compound, space group, functional, E(lowest collinear) − E(noncollinear) [meV per magnetic atom], non-collinear energy gain ΔE at fixed cell and atomic positions [meV per magnetic atom], noncoplanar energy gain ΔE vs. the lowest collinear or coplanar spin arrangement [meV per magnetic atom], "E(trial's own order) − E(lowest order found, collinear or not) [meV per magnetic atom]", resultant moment per magnetic site with spin orientations relaxed [μ_B], net magnetization after relaxing the spin orientations [T]
orthorhombic PdMn2, Cmcm, DFT (r2SCAN), 0.0, 0.0, 0.0, 0.0, 0.00, 0.00